Computed values

DFT-r2SCAN run on fcc Pa finished: reflectance at a wavelength of 450 nm = 71 %, reflectance at a wavelength of 550 nm = 70 %, reflectance at a wavelength of 633 nm = 72 %, reflectance at a wavelength of 650 nm = 73 %
DFT-r2SCAN run on Ce2 Pd21 Si6 in #225 finished: nearest-neighbour bond length d(Pd–Si) = 2.38 Å, smallest palladium–palladium separation d_min = 2.67 Å, nearest-neighbour bond length d(Ce–Pd) = 2.85 Å
DFT-r2SCAN run on Mg1 Y2 Zn16 in #160 finished: ω_p = 4.23 eV, rms Fermi velocity ⟨v_F²⟩^(1/2) = 7.11 ×10⁵ m/s, product of resistivity and mean free path = 20.4 ×10⁻¹⁶ Ω m², plasma frequency along the direction where it is lowest = 4.13 eV, highest plasma frequency ω_p in any direction = 4.44 eV, ρ × λ (best axis) = 19.6 ×10⁻¹⁶ Ω m²
DFT-r2SCAN run on Al2 O7 Si1 Sr2 in #4, absolute temperature 600 K finished: cubic anharmonicity of the forces at classical thermal amplitudes as a percentage of the harmonic term = 21, Γ_4ph as a percentage of Γ_total for heat-carrying phonons = 14, tunnelling contribution as a percentage of thermal conductivity = 30
DFT-r2SCAN run on Rh9 V2 W1 in #166 finished: Im ε_inter at ħω = 0.5 eV = 65, Im ε_inter at ħω = 0.75 eV = 51, Im ε_inter at ħω = 1 eV = 48, Im ε_inter at ħω = 1.25 eV = 50, Im ε_inter at ħω = 1.5 eV = 58, Im ε_inter at ħω = 2 eV = 63
r2SCAN+rVV10 run on γ-CuI finished: heat of formation = -0.2 eV atom⁻¹; vs measured: formation enthalpy = -67.8 kJ/mol (298.15 K)
optB86b-vdW run on Cu1 O6 Sc1 Si2 in #155 (remark: doubtful) finished: hole effective mass (harmonic mean over directions) = 3.739 mₑ
DFT-r2SCAN run on Cd1 Rh1 Tb4 in #216 finished: unscreened Drude plasma energy = 1.67 eV, lowest plasmon energy = 12.15 eV, opaque-surface solar absorptance α_sol = 42 %, daylight transmittance of a 10 nm film = 21 %, interband ε_2 averaged over 800–2500 nm = 42
DFT-r2SCAN run on B2S in I41/amd finished: compression modulus = 163 GPa
DFT-r2SCAN run on Pr2Pd2Cd in P4/mbm finished: compression modulus = 77 GPa
DFT-r2SCAN run on Ag2 Ge1 In1 Sr1 in #44 finished: Im ε_inter at ħω = 0.5 eV = 15, Im ε_inter at ħω = 0.75 eV = 19, Im ε_inter at ħω = 1 eV = 13, Im ε_inter at ħω = 1.25 eV = 11, Im ε_inter at ħω = 1.5 eV = 15, Im ε_inter at ħω = 2 eV = 16
DFT-r2SCAN run on Co2 In9 Sr1 in #191 finished: Sr 4d projected DOS at the Fermi level (states/eV per Sr atom) = 0.18, Co 3d projected DOS at the Fermi level (states/eV per Co atom) = 0.42, In 5s projected DOS at the Fermi level (states/eV per In atom) = 0.031, In 5p projected DOS at the Fermi level (states/eV per In atom) = 0.12